Calculated properties

compound & space group & case & theory & result \\
\hline
BaSrCuO2Se & I4/mmm & +0.5% biaxial strain in the (001) plane & r²SCAN & unit-cell parameter a 5.643 Å; unit cell dimension c 14.44 Å; density 5.769 g/cm³; average nearest-neighbor distance 2.439 Å; shortest bond length from Ba to its first coordination sphere 2.715 Å; largest Ba–ligand distance in the first coordination shell 2.715 Å \\
Cu4LiAl & C2/m & +2% uniaxial strain along [001] & r²SCAN & unit-cell parameter a 8.299 Å; unit-cell edge length b 3.458 Å; unit cell dimension c 5.349 Å; density 6.604 g/cm³; average nearest-neighbor distance 2.535 Å; shortest bond length from Li to its first coordination sphere 2.540 Å \\
Ra$_2$ZrSnO$_6$ & #225 & - & HSE & unit-cell parameter a 8.390 Å; density 8.524 g/cm³; average nearest-neighbor distance 2.266 Å; average distance between Ra and its 12 nearest neighbours 2.966 Å \\
ordered NaSe$_{0.5}$S$_{0.5}$ & #186 & - & HSE & unit-cell parameter a 4.576 Å; unit cell dimension c 10.52 Å; density 2.733 g/cm³; average nearest-neighbor distance 2.608 Å; shortest bond length from S to its first coordination sphere 2.284 Å; largest S–ligand distance in the first coordination shell 2.284 Å \\